| compound | space group | system | functional | result |
|---|---|---|---|---|
| orthorhombic Co3WTi2Ge3 | Amm2, orthorhombic | - | GGA-PBEsol | lowest ω_opt(Γ) (< 0 if imaginary) 46.99 1/cm |
| Nb3Hg | Pm-3n | - | r²SCAN | lowest ω_opt(Γ) (< 0 if imaginary) 64.32 1/cm |
| rhombohedral Zr2NaAsTe2 | R-3m, rhombohedral | - | GGA-PBEsol | lowest ω_opt(Γ) (< 0 if imaginary) 78.14 1/cm |
| tetragonal Rh2RuLaB | P4/mmm, tetragonal | - | MACE-MPA-0 (machine-learned potential) | lowest ω_opt(Γ) (< 0 if imaginary) 90.27 1/cm |
| orthorhombic VNb5 | Cmmm, orthorhombic | - | GGA-PBEsol | lowest ω_opt(Γ) (< 0 if imaginary) 119.3 1/cm |
| monoclinic Ca6S5Se | C2/m, monoclinic | uniaxial strain ∥ [100]: -3%, transverse dimensions constant | r²SCAN | lowest ω_opt(Γ) (< 0 if imaginary) 130.3 1/cm; mean high-frequency relative permittivity 4.741; static refractive index n(0) averaged over directions 2.178 |
| cubic VCsCl6 | F-43m, cubic | - | MACE-MPA-0 (machine-learned potential) | lowest ω_opt(Γ) (< 0 if imaginary) 27.64 1/cm |
| monoclinic In2ZnO2Se2 | C2, monoclinic | - | GGA-PBEsol | lowest ω_opt(Γ) (< 0 if imaginary) 60.40 1/cm |